As measured, unstrained Bi2O3 (cubic) has a refractive index of 2.42 (at 589 nm). DFT-r2SCAN gives HP-Bi2O3 (P31c) (+0.8% biaxial strain in the (10-10) plane) a mean electronic relative permittivity of 6.285 and a long-wavelength refractive index (mean over directions) of 2.507.
DFT-r2SCAN predicts that Li2MgBr4 (Cmmm) has a mean electronic relative permittivity of 3.147 and a long-wavelength refractive index (mean over directions) of 1.774.
r²SCAN+D3(BJ) predicts that LaBiO2Se (P2_1/m) (-1.5% [001] uniaxial strain) has a mean electronic relative permittivity of 6.493 and a long-wavelength refractive index (mean over directions) of 2.548.
r²SCAN+D3(BJ)-ATM gives CsRb2BiF6 (R3) a mean electronic relative permittivity of 2.222, a long-wavelength refractive index (mean over directions) of 1.490 and a birefringence (extraordinary less ordinary index) of -0.014.
DFT-r2SCAN gives Zn3SSe2 (Cc) a mean electronic relative permittivity of 6.080 and a long-wavelength refractive index (mean over directions) of 2.466.
DFT-PBEsol gives Rb6ICl5 (P-62m) a mean electronic relative permittivity of 2.496, a long-wavelength refractive index (mean over directions) of 1.580 and a birefringence (extraordinary less ordinary index) of 0.015.
DFT-r2SCAN gives LuLiO2 (P6_3/mmc) a mean electronic relative permittivity of 3.303, a long-wavelength refractive index (mean over directions) of 1.817 and a birefringence (extraordinary less ordinary index) of -0.237.
DFT-PBEsol gives Ba2TlInSb2 (Cm) (remark: doubtful) a mean electronic relative permittivity of 15.23 and a long-wavelength refractive index (mean over directions) of 3.902.
DFT-r2SCAN predicts that CdSb2 (P4_32_12) (remark: doubtful: the k-mesh, or the interpolation on it, may be too coarse) has a mean electronic relative permittivity of 12.24.
DFT (LDA) predicts that CdBi2HfO6 (R3) has a mean electronic relative permittivity of 5.812, a long-wavelength refractive index (mean over directions) of 2.411 and a birefringence (extraordinary less ordinary index) of -0.113.
r²SCAN+D3(BJ) predicts that Sr2YAgSe4 (P2/m) (at 2 GPa) has a mean electronic relative permittivity of 6.158 and a long-wavelength refractive index (mean over directions) of 2.481.
r²SCAN+D3(BJ) predicts that MgCdZn2S4 (I-4) has a mean electronic relative permittivity of 4.974, a long-wavelength refractive index (mean over directions) of 2.230 and a birefringence (extraordinary less ordinary index) of -0.007.